- MgRhPtAu (space group Pmmm): PET-MAD-S 1.6 (machine-learned potential) VRH shear modulus G 74.48 GPa, E_VRH 193.5 GPa, VRH Poisson's ratio 0.299, polycrystalline longitudinal elastic wave velocity v_l 4.300 km s⁻¹, speed of sound (shear waves, polycrystal) 2.302 km s⁻¹, Θ_D (elastic) 308.1 K
- HfPtCuIn (space group F-43m): DFT-r2SCAN theoretical E_g 0.00 eV
- Li3Al(BO3)2 (space group P-1): DFT-r2SCAN DOS effective mass m_d* of the conduction band 0.62 m_0, effective density of states at the conduction band edge at 300 K 1.2e+19 per cm³, energy distance from the lowest conduction band to the next 1.49 eV, effective mass (holes) 9.4 m_0, hole DOS effective mass 9.2 m_0, hole effective density of states (Nv) at 300 K 7e+20 per cm³
- FeIn2Te3Se (space group P1): r2SCAN+rVV10 electric field gradient V_zz at Fe 14.0 ×10²¹ V/m², electric field gradient asymmetry η at the iron nucleus 0.62, electric field gradient V_zz at Se -18.3 ×10²¹ V/m², electric field gradient asymmetry η at the selenium nucleus 0.53